First-principles data

Task: estimate the r²SCAN result for Ba6Zn5 in Immm.
Answer: computed E_gap 0.00 eV

Task: estimate the PBEsol0 result for CdInPS in R3m (ε_[0001] = +1.2%, uniaxial).
Answer: computed E_gap 2.00 eV

Q: What does HSE give for MnF3 (manganese(III) fluoride) in P4_2/mnm?
A: The computed E_gap is 3.24 eV.

Task: estimate the BEEF-vdW result for Cr5Ge3 in I4/mcm.
Answer: computed E_gap 0.00 eV

Task: estimate the HSE result for LiCuAl2S4 in I-4.
Answer: computed E_gap 3.62 eV

Q: What does HSE give for TlSeO2F in P2_1/m?
A: The computed E_gap is 3.75 eV.

Task: estimate the HSE result for Zr2O3S in P4/nmm.
Answer: computed E_gap 2.75 eV

Task: estimate the HSE result for Li3Sc3USe8 in R-3m.
Answer: computed E_gap 1.83 eV

Task: estimate the HSE result for AlNbO4 (aluminum niobate) in I4_1md.
Answer: computed E_gap 3.76 eV

Task: estimate the r²SCAN result for BaCa2I2Br4 in C2.
Answer: computed E_gap 4.84 eV

Q: What does GW (G0W0@r2SCAN) give for K2CaBr4 in I4/mmm?
A: The computed E_gap is 6.53 eV.

Task: estimate the TPSSh result for Sc2B3N5 in Imm2.
Answer: computed E_gap 0.21 eV